DFT results

r2SCAN predicts that ZrIr5P [P4/mmm] has a volume of 15.0 Å³/atom.

HSE06 predicts that orthorhombic ordered PbSe0.125S0.625Te0.25 [Fmm2] (remark: doubtful: the cell's symmetry or starting geometry may have kept it from a lower structure) has a calculated band gap of 0.98 eV.

r²SCAN+rVV10 with HSE06 band edges gives aluminum at the zinc position (AlZn) in cubic ordered Hg0.75Zn0.25S [P-43m] (in the growth environment that most promotes this defect) a formation energy with Fermi level at valence band top (charge +1) of -1.03 eV and a formation energy with Fermi level at valence band top (charge 0) of 0.01 eV.

r²SCAN + spin-orbit coupling predicts that triclinic C18H12CuKN2O2 [P-1] has a valence spin splitting of 0.00 meV, a valence spin splitting coefficient α of 0.00 eV Å, a conduction spin splitting of 0.00 meV and a conduction spin splitting coefficient α of 0.00 eV Å.

r2SCAN predicts that tetragonal BaLa2Ag3 [P4/mmm] has a density of 6.892 g/cm³, a mean distance to the nearest neighbour of 3.299 Å, a lattice constant a of 3.895 Å, a lattice constant c of 11.73 Å and a mean distance from the La site to its 14 nearest neighbours of 3.540 Å.

r2SCAN predicts that trigonal ScMgAu2Al2 [P-3m1] has a width of hyperbolic range of 0.00 eV and a mean interband ε2 from 800 to 2500 nm of 22.

r2SCAN predicts that Zr4NiBi2 [I4/mcm] has an absorption of a small sphere in water (400 to 700 nm) of 14 μm²/μm³ and an absorption of a small sphere in water (700 to 1350 nm) of 5.1 μm²/μm³.

r²SCAN + spin-orbit coupling predicts that electrons in RuAl2 [I4/mmm] (remark: The undoped crystal's own electrons and holes change the coefficient by 10 μV/K or more up to 10²⁰ per cm³ at 300 K, up to 10²¹ at 600 K and up to 10²¹ at 900 K, and the second set's often at heavier doping and lower temperature too. Those values, of which some even have their sign reversed, hang on the overlap, and on giving electrons and holes the same relaxation time. HSE06 gives these bands a gap of 0.45 eV) has a Seebeck coefficient at 600 K (doping 1e+18 per cm³) of 51 μV/K, a Seebeck coefficient at 600 K (doping 1e+19 per cm³) of 47 μV/K, a Seebeck coefficient at 600 K (doping 1e+20 per cm³) of -4 μV/K and a Seebeck coefficient at 600 K (doping 1e+21 per cm³) of -149 μV/K.

r2SCAN gives tetragonal TaNi2Cu [I4/mmm] a mean Bader charge (Ta) of 1.29 e, a mean Bader charge (Ni) of -0.50 e and a mean Bader charge (Cu) of -0.30 e.

r²SCAN+rVV10 with HSE06 band edges gives rhombohedral B6As(10-11) covered by cubic AlP(110) a valence offset (film less substrate) of 0.105 eV and a conduction offset (film less substrate) of -1.02 eV.

r²SCAN + spin-orbit coupling gives triclinic C20H18I4N4O2 [P-1] a valence spin splitting of 0.00 meV, a valence spin splitting coefficient α of 0.00 eV Å, a conduction spin splitting of 0.00 meV and a conduction spin splitting coefficient α of 0.00 eV Å.

r²SCAN and r²SCAN+rVV10 predicts that monoclinic BiAsN [Cm] has a highest polar longitudinal frequency of 2385 cm-1.

r2SCAN predicts that hexagonal HoCo3B2 [P6/mmm] (remark: without LO-TO splitting) has a top optical phonon of 612 cm-1.

TASK predicts that rhombohedral ordered RhBiSe0.25S0.75 [R3] has a hole mass (harmonic mean over directions) of 0.356 m_e.

r²SCAN+rVV10 gives cubic NaF(100) on a hexagonal MgTe(10-10) substrate a work of separation of 0.397 J/m², a shortest distance across of 1.96 Å and an interface dipole of -2.93 eV.

PBEsol gives orthorhombic Ni2SeO [Fmmm] (remark: doubtful: the cell and its end members may not have kept one structure) an energy of mixing from NiO and NiSe in the P42/mmc structure of 252.6 meV/atom.

r²SCAN+rVV10 with HSE06 band edges predicts that hexagonal MoSe2(0001) covered by cubic BN(110) has a valence offset (film less substrate) of -2.66 eV and a conduction offset (film less substrate) of 1.74 eV.

r2SCAN gives rhombohedral Ba4ScWReO12 [R3m] an electron density of states mass of 8.9 m_e, an effective density of conduction states at 300 K of 6.7e+20 per cm³, a distance to the next conduction band of 0.11 eV, a hole mass of 4.3 m_e, a hole density of states mass of 8.3 m_e and an effective density of valence states at 300 K of 6e+20 per cm³.

r²SCAN+rVV10 and r²SCAN predicts that Au2SeS [Cm] (remark: signs depend on the cell's orientation) has a piezoelectric stress coefficient (e31) of -0.09 C/m², a piezoelectric stress coefficient (e32) of -0.02 C/m², a piezoelectric stress coefficient (e33) of -0.11 C/m² and a piezoelectric stress coefficient (e35) of -0.11 C/m².

r²SCAN + spin-orbit coupling gives electrons in the conduction band of monoclinic BiGeTe3 [C2/m] (remark: The undoped crystal's own electrons and holes change the coefficient by 10 μV/K or more up to 10²⁰ per cm³ at 300 K, up to 10²⁰ at 600 K and up to 10²⁰ at 900 K, and the second set's often at heavier doping and lower temperature too. Those values hang on the overlap, and on giving electrons and holes the same relaxation time. r2SCAN can close a real gap. HSE06 gives these bands no gap) a Seebeck coefficient at 600 K (doping 1e+21 per cm³) of -38 μV/K.

PBEsol predicts that trigonal Sc2SbBr2 [P-3m1] has an energy of formation of -1.36 eV/atom.

HSE06 gives trigonal CsInRuH6 [P312] a lowest optical phonon at the zone centre (negative if imaginary) of 39.26 cm⁻¹.

r²SCAN+rVV10 predicts that orthorhombic Y3TaN4 [Cmmm] has an energy of formation of -1.82 eV/atom.

r²SCAN+U+rVV10 gives triclinic NaCrGe2Cl8 [P-1] a mean Bader basin volume (Na) of 9.5 Å³, a mean Bader basin volume (Cr) of 9.2 Å³, a mean Bader basin volume (Ge) of 19.1 Å³ and a mean Bader basin volume (Cl) of 29.4 Å³.

r2SCAN gives orthorhombic ordered Ta0.5Nb0.5Pt [Cmmm] a plasma energy (a) of 6.5 eV, a plasma energy (b) of 6.2 eV and a plasma energy (c) of 6.7 eV.

r²SCAN+rVV10 gives monoclinic ordered Rb0.25K0.25Na0.5Br [P2/m] a mean Bader charge (Rb) of 0.82 e, a mean Bader charge (K) of 0.83 e, a mean Bader charge (Na) of 0.88 e and a mean Bader charge (Br) of -0.85 e.

r2SCAN gives tetragonal TiPt7Si2 [I4/mmm] a shear modulus of 94.3 GPa, a Young's modulus of 250 GPa, a Poisson ratio of 0.33, a density of 16 g/cm³, a hydrostatic bulk modulus of 240 GPa and a universal anisotropy index of 0.36.

r2SCAN predicts that tetragonal ZnAl2SiN4 [I-42m] (temperature: 300, grain: 20) has a lattice thermal conductivity along c at 300 K by the Boltzmann equation in r2SCAN of 72.41 W/(m K).

r2SCAN predicts that ScTa2Fe9 [R-3m] has a mean Bader charge (Sc) of 1.60 e, a mean Bader charge (Ta) of 0.90 e and a mean Bader charge (Fe) of -0.38 e.

HSE06 gives the monoclinic MgNb3O8 (010) surface [Cm] (MgNb3O8 termination above MgNb3O8, from the bulk band edges) a surface electron affinity of 3.57 eV.

r2SCAN predicts that monoclinic Pb2ZnTeO6 [C2/m] has a field gradient Vzz (Pb) of -5.16 ×10²¹ V/m², a field gradient's asymmetry (Pb) of 0.29, a field gradient Vzz (Zn) of -1.17 ×10²¹ V/m², a field gradient's asymmetry (Zn) of 0.49, a quadrupole coupling size (Zn) of 3.46 MHz and a highest NQR line (Zn) of 0.995 MHz.

r2SCAN predicts that Mg2Hg8SeS7Te2 [C2] has a mean distance from S to its 4 nearest neighbours of 2.553 Å and a mean distance from Se to its 4 nearest neighbours of 2.683 Å.